formula	symmetry	theory	result
Mo6NbTa5	Immm	GGA-PBEsol	unit cell volume (Z = 2) 391.5 Å³
ordered Hf0.5Ti0.5O2	I4_1md	HSE06 hybrid DFT	unit cell volume 274.3 Å³; number of atoms in the cell 24